crystal; symmetry; method; result
Na2Al2OSe3; C2; DFT (r2SCAN); volume 22.0 A^3/atom
(NH4)2Co(H2P2O7)2·2H2O; No. 2; r2SCAN+U+rVV10; "mean Bader atomic volume of nitrogen 15.9 Å3; mean Bader atomic volume of hydrogen 2.0 Å3; mean Bader atomic volume of cobalt 9.1 Å3; mean Bader atomic volume of phosphorus 2.9 Å3; mean Bader atomic volume of oxygen 16.6 Å3"
BiSc6As2S3; No. 12; DFT (r2SCAN); "NN Sc–S separation 2.57 Å; NN Sc–As separation 2.69 Å; NN Sc–Bi separation 2.87 Å"
PtCo2Hf6; No. 71; DFT (r2SCAN); "D(EF) with spin-orbit interaction 0.61 per eV per atom; E_coh (SOC) 6.04 eV per atom"